Calculated properties

formula	space group	theory	remark	result
Ga2Al2Te3Se	P3m1	r2SCAN+rVV10	-	total magnetic moment 0.00 μB/formula unit
SrCu2RhN3	Pm	DFT (r2SCAN)	the magnetic order is undecided	magnetic moment 0.05 μB per formula unit
CsFeCr2O8	C2/m	r2SCAN+U	-	net moment m per formula unit 0.00 μ_B
tetragonal CoBa<sub>3</sub>N<sub>2</sub>O	P4/mmm	DFT (r2SCAN)	other calculations of this phase find no net moment	net moment m per formula unit 2.96 μ_B
orthorhombic SrSiOS<sub>2</sub>	P2<sub>1</sub>2<sub>1</sub>2<sub>1</sub>	DFT (r2SCAN)	-	magnetic moment 0.00 μB per formula unit
triclinic InCo<sub>4</sub>BaO<sub>7</sub>	P1	r2SCAN+U	-	total spin moment 0.00 μB/formula unit
Cr3Si-type OsNb<sub>3</sub>	-	DFT (r2SCAN)	-	total magnetic moment 0.00 μB per formula unit
trigonal Nb<sub>2</sub>SeS<sub>3</sub>	P3m1	r2SCAN+rVV10	-	magnetic moment 1.63 μB per formula unit
monoclinic PdGdKO<sub>3</sub>	C2/m	DFT (r2SCAN)	-	total spin moment 0.00 μB per formula unit
Ni(NO3)3	Ima2	r2SCAN+U	-	total magnetic moment 1.00 μB/formula unit
hexagonal AlAgCo<sub>2</sub>	P-6m2	DFT-LDA	another spin order may be lower	net magnetic moment 2.50 μB per formula unit
orthorhombic Ni<sub>6</sub>TaTe<sub>2</sub>	Cmmm	DFT (r2SCAN)	-	total spin moment per formula unit 0.00 μB
ErMo15C8	P1	DFT (PBEsol)	4f moments left out	net magnetic moment 0.00 μB/formula unit
orthorhombic silver(I) nitrite	Imm2	DFT (r2SCAN)	-	magnetic moment 0.00 μB/formula unit
trigonal Ba<sub>7</sub>Na<sub>2</sub>Si<sub>2</sub>S<sub>7</sub>	P31m	DFT (r2SCAN)	-	magnetic moment per formula unit 0.00 μB
orthorhombic NbPS	Immm	hybrid DFT (HSE06)	-	total spin moment 0.00 μB/formula unit